Simulation summary

- Mg3Cr4(PO4)6 (P-1, No. 2): r2SCAN+U volume of the unit cell 398.9 Å³, number of formula units Z 1, volume per atom 10.78 Å³
- LaHg3 (P63/mmc): GGA-PBE volume of the unit cell 212.7 Å³, number of atoms in the cell 8, volume per atom 26.59 Å³
- BaAl2TiO6 (I-42m, No. 121): MACE-MPA-0 (machine-learned potential) volume of the unit cell (20 atoms) 222.0 Å³
- CoPtNi (P3m1, No. 156): GGA-PBEsol volume of the unit cell (Z = 1) 36.84 Å³
- C5H11F4N2P (P-1, No. 2): r2SCAN+rVV10 volume of the unit cell (Z = 2) 376.7 Å³, volume per atom 8.190 Å³
- Ge: GGA-PBE volume of the unit cell (8 atoms) 192.0 Å³
- Nb2WIrO8 (Imm2, No. 44): r²SCAN volume of the unit cell 275.0 Å³, number of formula units Z 2
- C18H10Cl2O2Se2 (P-1, No. 2): rVV10 volume of the unit cell (Z = 1) 383.5 Å³